{"compound": "Zr₅TaC₆", "space_group": "No. 12", "method": "anisotropic Eliashberg theory in r²SCAN", "superconducting transition temperature from anisotropic Eliashberg theory with the r2SCAN functional [K]": 0.1}